{"compound": "amorphous Sn60Zn33Al7 oxide", "method": "r2SCAN+rVV10", "remark": "a learned potential made the glass", "average BEC of Al [e]": 2.99, "average BEC of O [e]": -2.06, "average BEC of Sn [e]": 4.04, "average BEC of Zn [e]": 2.21}
{"compound": "amorphous 56.2Al2O3-43.8SrO (mol%)", "method": "r2SCAN+rVV10", "remark": "a learned potential made the glass", "average BEC of Al [e]": 2.58, "average BEC of O [e]": -1.87, "average BEC of Sr [e]": 2.43}
{"compound": "amorphous 88.3SiO2-8.4P2O5-3.4Al2O3 (mol%)", "method": "r2SCAN+rVV10", "remark": "a learned potential made the glass; the cells have voids", "average BEC of Al [e]": 2.73, "average BEC of O [e]": -1.58, "average BEC of P [e]": 3.41, "average BEC of Si [e]": 3.24}
{"compound": "amorphous 64.9TiO2-27ZrO2-8.1Al2O3 (mol%)", "method": "r2SCAN+rVV10", "remark": "a learned potential made the glass", "average BEC of Al [e]": 3.23, "average BEC of O [e]": -2.51, "average BEC of Ti [e]": 4.97, "average BEC of Zr [e]": 5.43}
{"compound": "a-Si72N5H23 (2.150 g/cm3)", "method": "r2SCAN+rVV10", "remark": "a learned potential made the glass", "average BEC of H [e]": -0.58, "average BEC of N [e]": -3.26, "average BEC of Si [e]": 0.41}
{"compound": "a-Ga30Ge10Te44Se16", "method": "r2SCAN+rVV10", "remark": "a learned potential made the glass", "average BEC of Ga [e]": 2.47, "average BEC of Ge [e]": 2.03, "average BEC of Se [e]": -2.00, "average BEC of Te [e]": -1.39}
{"compound": "a-As15Ge7Se78", "method": "r2SCAN+rVV10", "remark": "a learned potential made the glass", "average BEC of As [e]": 1.63, "average BEC of Ge [e]": 2.42, "average BEC of Se [e]": -0.52}
{"compound": "amorphous 67SnO2-33ZnO (mol%)", "method": "r2SCAN+rVV10", "remark": "a learned potential made the glass", "average BEC of O [e]": -2.05, "average BEC of Sn [e]": 4.02, "average BEC of Zn [e]": 2.22}